Computed values

With r²SCAN+U+rVV10 shifted to the HSE06 gap, we obtain for Rb2NiCl5 (space group I4mm) a computed absorption onset relative to the band gap of 0.18 eV, a lowest photon energy with direct absorption coefficient α_dir ≥ 10 μm⁻¹ of 1.67 eV, an absorption coefficient at 589 nm from direct transitions of 20 per μm and an ideal PCE at 0.5 μm absorber thickness (direct transitions only) of 25.5 %.
With r2SCAN, we obtain for PdRh2Zn3 (space group P4/mmm, No. 123) (+1% (100) biaxial strain) a V/N of 13.6 Å³/atom.